Crystal, Symmetry, Theory, Result
CaCu2Al9, I41/amd, r²SCAN, abs(C_Q) for Cu 2.46 MHz; highest pure quadrupole resonance frequency of copper 1.40 MHz
MgZn4Ga4, I4/mmm, r²SCAN, abs(C_Q) for Zn 2.57 MHz; highest pure quadrupole resonance frequency of zinc 0.759 MHz; EFG V_zz (Ga) -2.12 ×10²¹ V/m²; Ga-site field-gradient asymmetry parameter 0.76; abs(C_Q) for Ga 8.77 MHz; highest pure quadrupole resonance frequency of gallium 4.79 MHz
LaNbRh2Sb2, Pmn2_1, r²SCAN, abs(C_Q) for Nb 13.8 MHz; highest pure quadrupole resonance frequency of niobium 2.22 MHz
Sc3Pd2Zn, P4/mmm, r²SCAN, abs(C_Q) for Zn 4.66 MHz; highest pure quadrupole resonance frequency of zinc 1.40 MHz
CaCoSi2, P21/m, r²SCAN, abs(C_Q) for Co 37.5 MHz; highest pure quadrupole resonance frequency of cobalt 7.22 MHz
Ta2VRu, P4/mmm, r²SCAN, abs(C_Q) for V 4.98 MHz; highest pure quadrupole resonance frequency of vanadium 1.07 MHz; EFG V_zz (Ru) -4.78 ×10²¹ V/m²; Ru-site field-gradient asymmetry parameter 0.00; abs(C_Q) for Ru 53.2 MHz; highest pure quadrupole resonance frequency of ruthenium 15.9 MHz
Hf2TaZn6, P6/mmm, r²SCAN, abs(C_Q) for Ta 2986 MHz; highest pure quadrupole resonance frequency of tantalum 640 MHz; EFG V_zz (Zn) 4.60 ×10²¹ V/m²; Zn-site field-gradient asymmetry parameter 0.10; abs(C_Q) for Zn 13.6 MHz; highest pure quadrupole resonance frequency of zinc 4.06 MHz
CuMnTaO6, P4_2nm, r2SCAN+U, abs(C_Q) for Mn 5.99 MHz; highest pure quadrupole resonance frequency of manganese 1.68 MHz; EFG V_zz (Ta) -15.1 ×10²¹ V/m²; Ta-site field-gradient asymmetry parameter 0.33; abs(C_Q) for Ta 1161 MHz; highest pure quadrupole resonance frequency of tantalum 246 MHz
Mn2CuZn12, Pmmm, r²SCAN, abs(C_Q) for Cu 6.82 MHz; highest pure quadrupole resonance frequency of copper 3.85 MHz
RbCeCoF6, Imma, r2SCAN+U, abs(C_Q) for Co 87.1 MHz; highest pure quadrupole resonance frequency of cobalt 17.2 MHz
Ba5GeSb2, Pnma, r2SCAN+rVV10, abs(C_Q) for Sb 57.9 MHz; highest pure quadrupole resonance frequency of antimony 15.7 MHz
YFe4Sb2, P4_2/mnm, r²SCAN, abs(C_Q) for Sb 140 MHz; highest pure quadrupole resonance frequency of antimony 41.3 MHz
LaNiCuAl5, Imm2, r²SCAN, abs(C_Q) for Ni 7.74 MHz; highest pure quadrupole resonance frequency of nickel 4.22 MHz; EFG V_zz (Cu) 1.16 ×10²¹ V/m²; Cu-site field-gradient asymmetry parameter 0.30; abs(C_Q) for Cu 6.18 MHz; highest pure quadrupole resonance frequency of copper 3.13 MHz
ZrCrSi, I4/mmm, r²SCAN, abs(C_Q) for Cr 0.509 MHz; highest pure quadrupole resonance frequency of chromium 0.271 MHz; EFG V_zz (Si) 0.57 ×10²¹ V/m²; Si-site field-gradient asymmetry parameter 0.00
EuRu2Ge2, I4/mmm, r²SCAN, abs(C_Q) for Ru 66.7 MHz; highest pure quadrupole resonance frequency of ruthenium 20.0 MHz; EFG V_zz (Ge) 8.87 ×10²¹ V/m²; Ge-site field-gradient asymmetry parameter 0.00; abs(C_Q) for Ge 42.1 MHz; highest pure quadrupole resonance frequency of germanium 7.01 MHz
CuTaSe3, Pnma, r²SCAN, abs(C_Q) for Ta 873 MHz; highest pure quadrupole resonance frequency of tantalum 187 MHz